{"formula": "AlTaMn2", "sg": "No. 123", "xc": "r²SCAN", "C11 [GPa]": 260, "C12 [GPa]": 26.8, "C13 [GPa]": 117, "C33 [GPa]": 183, "C44 [GPa]": 121, "C66 [GPa]": 57.4}
{"formula": "Pt2Te3", "sg": "No. 194", "case": "spin-orbit: if heavy", "xc": "Eliashberg theory (on r²SCAN's linear response, with PBEsol's spin-orbit correction)", "isotropic Migdal–Eliashberg critical temperature [K]": 2.5, "r2SCAN superconducting critical temperature from the anisotropic Eliashberg equations with any spin–orbit coupling (SOC) correction applied [K]": 2.6, "electron-phonon coupling constant λ": 0.70, "ω_log (r2SCAN, with any SOC correction) [meV]": 8.9, "γ (r2SCAN, with SOC correction if any) [mJ/(mol K²)]": 11.97, "London magnetic penetration depth of the defect-free crystal (r2SCAN plus any SOC correction) [nm]": 72}
{"formula": "Cu2Ni3Ti2", "sg": "No. 12", "xc": "r²SCAN", "interband contribution to ε_2 at 0.5 eV": 26, "interband contribution to ε_2 at 0.75 eV": 31, "interband contribution to ε_2 at 1 eV": 32, "interband contribution to ε_2 at 1.25 eV": 29, "interband contribution to ε_2 at 1.5 eV": 29, "interband contribution to ε_2 at 2 eV": 30}
{"formula": "WTiZrS7", "sg": "No. 1", "xc": "r²SCAN+rVV10", "atomic volume [Å^3/atom]": 19.9}
{"formula": "Li3GaB2O6", "sg": "No. 2", "case": "300 K", "xc": "r²SCAN", "intragranular κ_lat along the a axis (grain size 100 nm) [W/(m K)]": 5.1, "intragranular κ_lat along the b axis (grain size 100 nm) [W/(m K)]": 2.5, "lattice thermal conductivity along the c axis within a single 100 nm grain [W/(m K)]": 2.8}
{"formula": "AlSnAsO6", "sg": "P-31c", "xc": "r²SCAN", "bulk modulus divided by modulus of rigidity": 1.67, "longitudinal speed of sound [km/s]": 8.30, "transverse sound velocity [km/s]": 4.79, "v_m [km/s]": 5.32, "Debye temperature θ_D [K]": 739, "minimal lattice thermal conductivity (k_min) [W/(m K)]": 2.2}
{"formula": "Mn3Al", "sg": "P63/mmc", "xc": "MS-PBEl", "remark": "not the ground state", "N(E) within ~0.2 eV of E_F [states/eV per atom]": 0.847, "electron spin polarization in an energy window around E_F [%]": -1.33, "maximum local spin moment [μ_B]": 1.867}
{"formula": "Mg2SeS", "sg": "R3m", "xc": "r²SCAN", "modulus of elasticity in shear [GPa]": 19, "elastic modulus [GPa]": 52}
{"formula": "LiBeN", "sg": "P63/mmc", "xc": "DD-RSH-CAM", "calculated band gap [eV]": 5.50}
{"formula": "non-crystalline Si0.61Ti0.3Nb0.09O2.045", "xc": "r²SCAN+rVV10", "remark": "a learned potential made the glass", "density [g cm⁻³]": 2.72}
{"formula": "rock-salt InP", "sg": "Fm-3m", "xc": "HSE", "second-order elastic constant C44 [GPa]": 38.12, "Poisson's ratio ν_H in the Hill approximation": 0.278, "polycrystalline longitudinal elastic wave velocity v_l [km/s]": 5.002, "S-wave velocity of the polycrystalline material [km/s]": 2.774, "Debye temperature from elastic constants [K]": 335.8, "measured": "InP (F-43m): Poisson's ratio = 0.36, longitudinal speed of sound = 5.16 km/s; InP (zincblende, F-43m): transverse speed of sound = 3.103 km/s (300 K, one of two shear modes), Debye temperature = 420 K (273 K, calorimetric)"}
{"formula": "In3Al", "sg": "R-3m", "xc": "r²SCAN", "bulk resistivity times mean free path along the axis where the product is largest [×10⁻¹⁶ Ω m²]": 8.96}
{"formula": "Zn3SnSe3Te", "sg": "No. 160", "xc": "WC", "N(E) within ~0.2 eV of E_F [states/eV per atom]": 0.170}
{"formula": "Mn3VC", "sg": "No. 123", "xc": "r²SCAN", "magnetic moment per atom [μB/atom]": 0.00}
{"formula": "tetragonal rutile stannic oxide", "case": "Ga replacing Sn neighboring Ga replacing Sn", "xc": "HSE", "transition level ε(0/-1) measured from the VBM [eV]": 0.64, "transition level ε(0/-1) measured down from the CBM [eV]": 2.20, "transition level ε(-1/-2) measured from the VBM [eV]": 1.45, "transition level ε(-1/-2) measured down from the CBM [eV]": 1.39}
{"formula": "AuCu3S2", "sg": "No. 1", "case": "electron carriers", "xc": "r²SCAN with spin–orbit coupling", "remark": "The undoped crystal's own electrons and holes change the coefficient by 10 μV/K or more up to 10¹⁸ per cm³ at 600 K and up to 10¹⁹ at 900 K, and the second set's often at heavier doping and lower temperature too. Those values hang on the gap, and on giving electrons and holes the same relaxation time. r2SCAN usually makes a gap too narrow. HSE06 gives these bands a gap of 1.12 eV", "Seebeck coefficient at 600 K and a carrier concentration of 1e+18 cm⁻³ [μV/K]": -455, "Seebeck coefficient at 600 K and a carrier concentration of 1e+19 cm⁻³ [μV/K]": -354, "Seebeck coefficient at 600 K and a carrier concentration of 1e+20 cm⁻³ [μV/K]": -176, "Seebeck coefficient at 600 K and a carrier concentration of 1e+21 cm⁻³ [μV/K]": -54}